First-principles data

Fr<sub>2</sub>NaBiH<sub>2</sub>F<sub>4</sub> (I4/mmm) by r2SCANh → volume of the unit cell (20 atoms) 396.7 Å³